Simulation summary

Within r²SCAN+rVV10, Fm-3m K2Te(110) on I-42d CuInS2(110) is found to have a work of separation of 0.751 J/m², a shortest distance across of 2.84 Å and an interface dipole of -2.08 eV. marcasite-type copper diselenide (010) grown on titanium disilicide (010) (Cmcm) was studied in r²SCAN+rVV10, where its work of separation equals 2.19 J/m², its shortest distance across equals 2.31 Å and its contact potential equals 1.18 eV. Au(001) on TaN-ended Ta2N(10−11) (ε-Fe2N structure) was studied in r²SCAN+rVV10, where its work of separation equals 2.57 J/m², its work of adhesion (at most twice the metal's surface energy) equals 2.57 J/m², its contact angle equals 32 degrees and its spacing equals 1.83 Å. Within r²SCAN+rVV10, cubic magnesium germanide (111) grown on cubic zinc selenide (110) is found to have a work of separation of 0.637 J/m², a shortest distance across of 2.53 Å and an interface dipole of -1.49 eV.